First-principles data

GaMn4Ti3 [P4/mmm, #123] | r²SCAN | largest local spin moment inside an integration sphere: 3.25 μB